Calculated properties

| Compound | Symmetry | Case | Functional | Remark | Result |
|---|---|---|---|---|---|
| NiPdPt2 | P4/mmm | - | r2SCAN + spin-orbit coupling | - | orbital moments (spins along a, Pt) 0.101 μB |
| tetragonal PdGa₅ | I4/mcm, no. 140 | - | DFT (r2SCAN) | - | interband ε2 (3 eV) 18; interband ε2 (5 eV) 5.5 |
| Cu₃NbS₄(110) with a Sc₂S₃(001) overlayer | - | - | r2SCAN+rVV10 with HSE06 band edges | - | valence offset (film less substrate) -0.369 eV; conduction offset (film less substrate) -1.02 eV |
| Bi2MoO6 | P42/mnm | - | DFT (r2SCAN) | - | nearest neighbours (Mo–O) 1.92 Å; nearest neighbours (Bi–O) 2.28 Å |
| orthorhombic BaYCuSe₃ | Cmcm, no. 63 | - | HSE06 + spin-orbit coupling | - | undoped conductivity over relaxation time (a, 900 K) 0.00019 ×10¹⁸ per Ω m s; undoped conductivity over relaxation time (b, 900 K) 9.1e-05 ×10¹⁸ per Ω m s; undoped conductivity over relaxation time (c, 900 K) 9.6e-05 ×10¹⁸ per Ω m s |
| Zr4Ru2Rh | R-3m | - | DFT (r2SCAN) | - | formation energy -0.59 eV per atom |
| monoclinic La₂ScAlO₆ | P2₁/c, no. 14 | point defect v(La), under the most favorable growth conditions for the defect | r2SCAN with HSE06 band edges | further charges may be stable | formation energy with Fermi level at valence band top (charge +1) 4.82 eV; formation energy with Fermi level at valence band top (charge 0) 5.77 eV; formation energy with Fermi level at valence band top (charge -1) 6.72 eV; formation energy with Fermi level at valence band top (charge -2) 7.26 eV; formation energy with Fermi level at valence band top (charge -3) 8.60 eV |
| orthorhombic PdAl₃ | Pnma, no. 62 | - | DFT (r2SCAN) | - | mean interband ε2 from 800 to 2500 nm 23 |
| LaNi3Zn9 | C2/m | - | DFT (r2SCAN) | - | colour CIELAB (L*) 80; colour CIELAB (a*) 0.00; colour CIELAB (b*) -2; colour CIELAB (C*) 2 |
| NiO₂ | - | atomically thin sheet, bilayer, 180° twist, O on top of O | rVV10 | - | ionization energy 8.18 eV |
| tetragonal RbLiBeTe₂ | I4̄m2, no. 119 | - | r2SCAN+rVV10 | - | mean Bader charge (Rb) 0.80 e; mean Bader charge (Li) 0.86 e; mean Bader charge (Be) 1.51 e; mean Bader charge (Te) -1.58 e |
| monoclinic RhV₃O₉ | C2/c, no. 15 | - | DFT (r2SCAN) | - | strongest infrared line 788 cm-1; strongest infrared line's intensity 5049 km/mol; total infrared intensity 21874 km/mol; highest polar longitudinal frequency 1005 cm-1 |
| trigonal MgPb₅Se₂Te₄ | P3m1, no. 156 | - | hybrid DFT (HSE06) | - | theoretical smallest direct gap 1.349 eV |
| triclinic C₁₂H₁₂BN₈Tl | P1̄, no. 2 | - | r2SCAN+rVV10 | - | electron density of states mass 5.4 m_e; effective density of conduction states at 300 K 3.1e+20 per cm³; distance to the next conduction band 0.02 eV; hole mass 16 m_e; hole density of states mass 12 m_e; effective density of valence states at 300 K 1e+21 per cm³ |
| rhombohedral Ca₃Ni₇Cu₂ | R3̄m, no. 166 | - | DFT (r2SCAN) | - | states at the Fermi level per eV per atom of its element (Ca 3d) 0.16; states at the Fermi level per eV per atom of its element (Ni 3d) 0.88; states at the Fermi level per eV per atom of its element (Cu 3d) 0.14 |
| TiP2O6F2 | P-3 | at 300 K | r2SCAN+rVV10 | - | median speed (heat carriers along the best direction) 2.7 km/s; median lifetime (heat carriers along the best direction) 4.0 ps |
| orthorhombic ordered Ba₀.₅Sr₀.₅Zn₂InGa | Amm2, no. 38 | - | DFT-PBEsol | - | lowest optical phonon at the zone centre (negative if imaginary) 11.84 cm⁻¹ |
| monoclinic BaCuGaF₆ | C2, no. 5 | electron transport | HSE06 + spin-orbit coupling | - | highest power factor over relaxation time (300 K) 3.3 ×10¹⁰ W/(m K² s); highest power factor over relaxation time (600 K) 9.1 ×10¹⁰ W/(m K² s); highest power factor over relaxation time (900 K) 16 ×10¹⁰ W/(m K² s) |
| low-temperature argyrodite Li₆AsS₅I | - | electron transport | r2SCAN + spin-orbit coupling | - | Seebeck coefficient at 300 K (doping 1e+18 per cm³) -356 μV/K; Seebeck coefficient at 300 K (doping 1e+19 per cm³) -171 μV/K |
| monoclinic ThWO₄(TeO₃) | P2₁/c, no. 14 | - | DFT (r2SCAN) | - | electron mass (along b) 1.7 m_e; electron mass (at 15° from the normal to the bc plane) 2.0 m_e; electron mass (at 15° from c) 4.1 m_e |
| tetragonal ordered Sr₀.₅Ca₀.₅GaN | P4mm, no. 99 | - | DFT (r2SCAN) | - | nearest neighbours (Ga–N) 1.84 Å; nearest neighbours (Sr–N) 2.52 Å; nearest neighbours (Ca–N) 2.53 Å |
| C40 CrSi2 | P6222 | As on Si's site | r2SCAN with HSE06 band edges | - | zero phonon line (hole capture at charge 0) 1.03 eV; relaxation energy (hole capture at charge 0) 0.14 eV; mean phonon energy (hole capture at charge 0) 45 meV; lower bound on the Huang Rhys factor (hole capture at charge 0) 3.1; classical barrier to nonradiative capture (hole capture at charge 0) 1.39 eV; emission peak if radiative (hole capture at charge 0) 0.89 eV |
| tetragonal BaYSe₂F | P4/mmm, no. 123 | biaxially strained by -3% in the (001) plane, cell otherwise fixed | DFT (r2SCAN) | - | lowest optical phonon at the zone centre (negative if imaginary) 42.17 cm⁻¹; mean electronic relative permittivity 5.168; long-wavelength refractive index (mean over directions) 2.273; birefringence (extraordinary less ordinary index) -0.327 |
| rhombohedral ZnAlAsSe | R3m, no. 160 | p-type carriers | HSE06 + spin-orbit coupling | - | highest power factor over relaxation time (300 K) 6.7 ×10¹⁰ W/(m K² s); highest power factor over relaxation time (600 K) 25 ×10¹⁰ W/(m K² s); highest power factor over relaxation time (900 K) 51 ×10¹⁰ W/(m K² s) |